DFT results

Formula, Space group, Theory, Result
CrNi2Pd, P4/mmm, r2SCAN+rVV10, unit-cell volume (Z = 1) 48.65 Å³
Nb6As5P, "P-62m, no. 189", MACE-MPA-0 (machine-learned potential), unit-cell volume 206.0 Å³; number of atoms in the cell 12